Simulation summary

r²SCAN+rVV10 run on aluminum telluride (AlTe) (C2/m) finished: hole density-of-states effective mass = 0.63 m₀, effective density of states in the valence band at 300 K = 1.3e+19 cm^-3, energy separation between the two highest valence bands = 1.15 eV
r²SCAN+rVV10 run on Ba(SCN)Cl·H2O (Pnma) finished: hole density-of-states effective mass = 20 m₀, effective density of states in the valence band at 300 K = 2.2e+21 cm^-3, energy separation between the two highest valence bands = 0.00 eV
r²SCAN+rVV10 run on BiSbCl6 (P1) finished: hole density-of-states effective mass = 2.0 m₀, effective density of states in the valence band at 300 K = 7e+19 cm^-3, energy separation between the two highest valence bands = 0.37 eV
r2SCAN meta-GGA run on SrCaSn(PO4)2 (P2_1/m) finished: hole density-of-states effective mass = 17 m₀, effective density of states in the valence band at 300 K = 1.8e+21 cm^-3, energy separation between the two highest valence bands = 0.00 eV
r²SCAN+U+rVV10 run on FeCrO2F2 (Pmm2) finished: hole density-of-states effective mass = 8.3 m₀, effective density of states in the valence band at 300 K = 6e+20 cm^-3, energy offset ΔE to the next same-spin valence band = 0.15 eV
r²SCAN+rVV10 run on CaHPO3·H2O (P2_1/c) finished: hole density-of-states effective mass = 11 m₀, effective density of states in the valence band at 300 K = 9.2e+20 cm^-3, energy separation between the two highest valence bands = 0.00 eV
r²SCAN+rVV10 run on zirconium tin chloride (ZrSn2Cl8) (C2/m) finished: hole density-of-states effective mass = 2.4 m₀, effective density of states in the valence band at 300 K = 9.1e+19 cm^-3, energy separation between the two highest valence bands = 0.36 eV
r²SCAN+rVV10 run on caoxite (CaC2O4·3H2O) finished: hole density-of-states effective mass = 18 m₀, effective density of states in the valence band at 300 K = 2e+21 cm^-3, energy separation between the two highest valence bands = 0.11 eV
r²SCAN+rVV10 run on CdIn2Br2Cl2 (C2/m) finished: hole density-of-states effective mass = 4.2 m₀, effective density of states in the valence band at 300 K = 2.2e+20 cm^-3, energy separation between the two highest valence bands = 0.32 eV
r²SCAN+rVV10 run on CuC2S2O6F6 (P-1) finished: hole density-of-states effective mass = 8.6 m₀, effective density of states in the valence band at 300 K = 6.3e+20 cm^-3, energy offset ΔE to the next same-spin valence band = 0.54 eV
r²SCAN+rVV10 run on PuSe2IBr (P-1) finished: hole density-of-states effective mass = 9.8 m₀, effective density of states in the valence band at 300 K = 7.7e+20 cm^-3, energy offset ΔE to the next same-spin valence band = 0.08 eV
r²SCAN+rVV10 run on BiO(NO3) (Aem2) finished: hole density-of-states effective mass = 14 m₀, effective density of states in the valence band at 300 K = 1.3e+21 cm^-3, energy separation between the two highest valence bands = 0.00 eV